Calculations on WMoRu2 (I4/mmm) with vdW-DF-cx yield a cell volume V of 116.9 Å³ and a number of formula units Z of 2.
Calculations on As1 La2 N1 (P4/mmm) with PET-OMat-S (machine-learned potential) yield a cell volume V of 98.67 Å³ and a number of atoms in the cell of 4.
With r²SCAN, we obtain for La2MgPd (P4/mmm) a cell volume (4 atoms) of 112.7 Å³.
With vdW-DF2, we obtain for H1 I2 K1 (R-3m) (remark: doubtful: it relaxed to a cell whose proportions differ from the given one's by over 8%) a unit cell volume (hexagonal axes) of 534.3 Å³ and a number of atoms in the cell of 12.
With GGA-PBEsol, we obtain for CsCl-type LaHg (Pm-3m) a unit-cell volume of 56.70 Å³ and a number of atoms in the cell of 2.
With GGA-PBEsol, we obtain for Pb3Si5 (Pmm2) a unit cell volume of 211.5 Å³, a number of formula units Z of 1 and a volume per atom of 26.44 Å³.
With r2SCAN+rVV10, we obtain for I2 Zn1 (P-3m1) a unit cell volume (Z = 1) of 95.51 Å³.
Calculations on LaYO3 (P-6m2) with MACE-MPA-0+D3(BJ) (machine-learned potential) yield a unit cell volume of 103.3 Å³ and a number of formula units Z of 1.